{"formula": "tetragonal Cs₂PbCl₂At₂", "sg": "I4/mmm", "xc": "HSE12s", "unit-cell volume (14 atoms) [Å³]": 646.9}
{"formula": "cubic Cs₂LiLuCl₆", "sg": "Fm3̄m", "xc": "GGA-PBE", "unit-cell volume (40 atoms) [Å³]": 1174}
{"formula": "hexagonal NaLi₂", "sg": "P6/mmm", "xc": "GGA-PBE", "unit-cell volume [Å³]": 77.31, "number of formula units Z": 1, "volume per atom [Å³]": 25.77}
{"formula": "Sr2InWO6", "sg": "P21/c", "xc": "r2SCAN+U", "unit-cell volume (Z = 2) [Å³]": 266.8, "volume per atom [Å³]": 13.34}